{"compound": "MgO", "space_group": "No. 160", "method": "BEEF-vdW", "calculated bandgap [eV]": 3.60, "experiment": "MgO (Fm-3m): band gap 7.7 eV (direct, optical)"}
{"compound": "La4ZnIn3", "space_group": "No. 123", "method": "r²SCAN", "calculated bandgap [eV]": 0.00}
{"compound": "SrCuAsF", "space_group": "No. 129", "system": "+2.25% shear, axes [100] and [001]", "method": "HSEsol", "calculated bandgap [eV]": 0.00}
{"compound": "NaSeO2", "space_group": "No. 13", "method": "r²SCAN+rVV10", "calculated bandgap [eV]": 2.05}
{"compound": "RbBe2PuF8", "space_group": "No. 155", "method": "HSE06", "calculated bandgap [eV]": 3.75}
{"compound": "Ag2Al", "space_group": "No. 225", "method": "HSE06", "calculated bandgap [eV]": 0.00}
{"compound": "ordered In0.6Ga0.4As0.4Sb0.6", "space_group": "No. 5", "system": "lattice parameters set to In3Ga2P2Sb3 values", "method": "evGW0@r²SCAN", "calculated bandgap [eV]": 0.90}
{"compound": "BaSnF6", "space_group": "No. 225", "system": "+1.6% (001) biaxial strain", "method": "DD-r²SCANH+SOC", "remark": "doubtful: the k-points may have missed a band edge, or a crossing of bands", "calculated bandgap [eV]": 12.70}
{"compound": "C16H14CuI2N2O5", "space_group": "P-1", "method": "r²SCAN+rVV10", "calculated bandgap [eV]": 1.81}
{"compound": "Y8Se3S4", "space_group": "No. 12", "method": "HSE06", "calculated bandgap [eV]": 0.00}
{"compound": "wurtzite AlSb", "space_group": "P63mc", "method": "r²SCAN", "calculated bandgap [eV]": 1.38, "experiment": "AlSb (phase not stated): band gap 1.6 eV (indirect, approximate absorption edge, optical absorption)"}
{"compound": "CsNaPH", "space_group": "P3m1", "system": "at 1 GPa", "method": "DD-r²SCANH", "calculated bandgap [eV]": 2.84}
{"compound": "BaEu2V2O8", "space_group": "No. 166", "method": "r²SCAN", "calculated bandgap [eV]": 0.39}
{"compound": "Zn4AlGa3O10", "space_group": "Fmm2", "method": "r²SCAN+rVV10", "calculated bandgap [eV]": 1.44}
{"compound": "HoSe", "space_group": "No. 139", "system": "ε_[100] = +2%, uniaxial", "method": "r²SCAN", "calculated bandgap [eV]": 0.00}
{"compound": "Pb5CdSeTe5", "space_group": "No. 156", "system": "(0001) in-plane biaxial strain of -2.4%, no out-of-plane cell relaxation", "method": "HSE06", "calculated bandgap [eV]": 0.76}
{"compound": "K2MnNp2Se6", "space_group": "C2/m", "method": "HSE06", "calculated bandgap [eV]": 1.88}
{"compound": "Cd4Bi6O13", "space_group": "No. 38", "system": "lattice parameters set to Ca4Bi6O13 values", "method": "r²SCAN", "calculated bandgap [eV]": 2.31}
{"compound": "ordered In0.2Al0.8Sb0.6As0.4", "space_group": "No. 119", "method": "r²SCAN+D3(BJ)", "calculated bandgap [eV]": 1.38}
{"compound": "Sc3MoN4", "space_group": "P2/c", "method": "HSE06", "calculated bandgap [eV]": 1.28}
{"compound": "Na3FeO3", "space_group": "No. 9", "method": "HSE06", "calculated bandgap [eV]": 3.68}
{"compound": "CaMgTl2Br6", "space_group": "No. 148", "method": "evGW@r²SCAN", "calculated bandgap [eV]": 6.24}
{"compound": "Fr2NaGa3F12", "space_group": "R-3m", "method": "r²SCAN", "calculated bandgap [eV]": 6.48}
{"compound": "InSbSe2", "space_group": "No. 12", "method": "WC", "calculated bandgap [eV]": 0.15}